Computed values

rhombohedral Fe2Ru3Ge (R-3m)
functional: DFT (r2SCAN)
unit-cell volume (hexagonal axes, Z = 6): 478.4 Å³
volume per atom: 13.29 Å³

orthorhombic Zr2MnIr2CuAl2 (Fmm2)
functional: MACE-MPA-0 (machine-learned potential)
unit-cell volume: 995.1 Å³
number of formula units Z: 8

BaCu2SeS (I4mm)
functional: DFT (r2SCAN)
unit-cell volume: 203.0 Å³
number of atoms in the cell: 10

tetragonal TaCo3Si5 (I-4m2)
functional: SCAN+rVV10
unit-cell volume: 237.4 Å³
number of formula units Z: 2